Computed values

Q: What does r²SCAN+U+rVV10 shifted to the HSE06 gap give for Rb2NaTiCl6 (C2/m, no. 12)?
A: The direct absorption edge (α = 1 μm⁻¹) is 3.53 eV, the calculated offset of the absorption onset above the band gap is 0.73 eV, the direct absorption edge (α = 10 μm⁻¹) is 4.77 eV, the α_direct at λ = 589 nm is 0.00 per μm and the maximum theoretical PV efficiency for a 0.5-micrometer-thick absorber (direct absorption only) is 0.4 %.

Task: estimate the r2SCAN meta-GGA result for K2NaAlF6 (dipotassium sodium hexafluoroaluminate) (Fm-3m, no. 225).
Answer: main component Vzz of the EFG tensor at K 0.00 ×10²¹ V/m², main component Vzz of the EFG tensor at Na 0.00 ×10²¹ V/m², main component Vzz of the EFG tensor at Al 0.00 ×10²¹ V/m², main component Vzz of the EFG tensor at F 5.84 ×10²¹ V/m² and F quadrupolar asymmetry parameter ηQ 0.00

Q: What does r2SCAN meta-GGA give for V12FeGa3 (Pmmm, no. 47)?
A: The average Bader volume of V is 12.0 Å^3, the average Bader volume of Fe is 16.1 Å^3 and the average Bader volume of Ga is 17.0 Å^3.

Task: estimate the r2SCAN meta-GGA result for Mn2RhPt (I4/mmm, no. 139).
Answer: slope of ln(magnetic moment) vs. ln(volume) 0.63 and K 164 GPa

Q: What does r2SCAN meta-GGA give for InGa2 (P6_3/mmc, no. 194)?
A: The interband ε2 at 0.5 eV is 232, the interband ε2 at 0.75 eV is 132, the interband ε2 at 1 eV is 78, the interband ε2 at 1.25 eV is 66, the interband ε2 at 1.5 eV is 42 and the interband ε2 at 2 eV is 16.

Q: What does PBEsol+DMFT give for Ta6VFe (Cmmm, no. 65)?
A: The maximum long-time d-shell magnetic moment in the paramagnetic phase is 0.457 μ_B, the largest instantaneous d-shell magnetic moment is 1.876 μ_B and the m*/m_band is 1.188.

Task: estimate the r2SCAN meta-GGA result for the (011) surface of ordered GeAs1.5P0.5 (Pmm2, no. 25).
Answer: surface energy per unit area 0.48 J/m²

Q: What does r2SCAN meta-GGA give for GaAlN2 (Pmc21)?
A: The theoretical density is 4.76 g/cm^3, the decomposition energy ΔEd (compound minus competing phases) is 3 meV atom⁻¹ and the cohesive energy is 5.14 eV/atom.

Task: estimate the r2SCAN meta-GGA result for D022 HfAl3 (I4/mmm).
Answer: Drude plasma frequency in the a direction 5.2 eV and plasma frequency ωp along c 4.7 eV

Task: estimate the r2SCAN meta-GGA result for Ca2PdGa6 (C2/m, no. 12).
Answer: average Bader volume of Ca 14.0 Å^3, average Bader volume of Pd 22.7 Å^3 and average Bader volume of Ga 20.2 Å^3

Q: What does r2SCAN meta-GGA give for Sc2Mg3AgAu2 (P-4m2, no. 115)?
A: The lightness (L*) is 74, the CIELAB a* is 1, the b* (CIELAB color) is 7 and the C*ab is 7.

Q: What does r²SCAN+rVV10 shifted to the HSE06 gap give for C8H9NOS (P-1, no. 2)?
A: The refractive index at 589 nm for light polarized at 38° to b is 1.63, the index of refraction at 11° to the a-axis for a wavelength of 589 nm is 1.85 and the refractive index at 589 nm at 18° to the c axis is 2.07.

Task: estimate the r2SCAN meta-GGA result for Ba2TiOF6 (Cc, no. 9) (calculated at 300 K).
Answer: upper cut-off frequency enclosing 50% of the integrated spectral thermal conductivity κ(ω) 45 1/cm and upper cut-off frequency enclosing 90% of the integrated spectral thermal conductivity κ(ω) 712 1/cm

Q: What does r2SCAN meta-GGA give for Ba2LaF8 (I4/mmm, no. 139)?
A: The Curie point Tc is 51 K, the T_ord (mean field) is 71 K, the Curie–Weiss temperature is 71 K and the energy span of the magnon dispersion is 134 meV.

Q: What does DFT-LDA give for LaGeBi (Cmcm, no. 63)?
A: The theoretical density is 8.67 g/cm^3, the decomposition energy ΔEd (compound minus competing phases) is 7 meV atom⁻¹ and the electronic density of states at the Fermi level N(EF) is 0.32 per eV per atom.

Task: estimate the WC result for In3Al2AsSb4 (I-4m2) (remark: doubtful: the gap is so narrow that the bands may be crossed or inverted).
Answer: calculated band gap Eg 0.04 eV

Q: What does r²SCAN+rVV10 with HSE06 band edges give for the CdSiAs2(110) (I-42d)/CdGeAs2(110) (I-42d) heterojunction (remark: not checked against measurements)?
A: The hole barrier from CdSiAs2 into CdGeAs2 is -0.27 eV and the electron barrier from CdGeAs2 into CdSiAs2 is 0.73 eV.

Task: estimate the r2SCAN meta-GGA result for Ca2Sb2O6(O2) (P-1).
Answer: B/G ratio 2.78, longitudinal sound velocity 5.85 km s⁻¹, transverse wave speed cT 2.88 km s⁻¹, average acoustic velocity 3.24 km s⁻¹, θ_Debye 398 K and κL,min 1.1 W/m·K

Task: estimate the r²SCAN+rVV10 result for LiGeVTe3 (P2_1/m, no. 11).
Answer: nearest-neighbour V–Te distance 2.68 Å, nearest-neighbour Ge–Te distance 2.69 Å and nearest-neighbour Li–Te distance 2.83 Å

Task: estimate the Boltzmann equation in r²SCAN result for TiGe2O6 (C2/c, no. 15).
Answer: fractional contribution of intermode tunnelling to κph at T = 300 K from the phonon Boltzmann equation in r2SCAN 13.75 %, ratio of maximum to minimum directional lattice thermal conductivity at 300 K from the Boltzmann transport equation with the r2SCAN functional 1.96, lowest directional κL at 300 K (r2SCAN, phonon BTE) 2.48 W/m·K, mean relative phonon linewidth at 300 K (BTE, r2SCAN) 2.74 % and lattice thermal conductivity (κxx + κyy + κzz)/3 at 300 K in r2SCAN 3.4 W/m·K

Q: What does r2SCAN meta-GGA give for Sc6Ge2BiTe3 (C2/m, no. 12)?
A: The Te 5p partial density of states at the Fermi level per eV per Te atom is 0.042.

Task: estimate the r²SCAN+rVV10 result for Cu6TiNbTe8 (P-4m2, no. 115).
Answer: Cu 3d partial density of states at the Fermi level per eV per Cu atom 0.44, Ti 3d partial density of states at the Fermi level per eV per Ti atom 1.20, Nb 4d partial density of states at the Fermi level per eV per Nb atom 0.64, Te 5s partial density of states at the Fermi level per eV per Te atom 0.004 and Te 5p partial density of states at the Fermi level per eV per Te atom 0.65

Task: estimate the r2SCAN meta-GGA result for ZrNbCu2Sn4 (P4mm, no. 99).
Answer: average interband dielectric loss factor ε″ over the 800–2500 nm band 33

Measurements on unstrained GaAs0.5Sb0.5 (alloy, F-43m) find a band gap of 0.81 eV.
Q: What does MVS give for ordered GaAs0.5Sb0.5 (P-4m2, no. 115) ((001) plane strained biaxially by +2.25%)?
A: The calculated minimum direct band gap is 1.243 eV.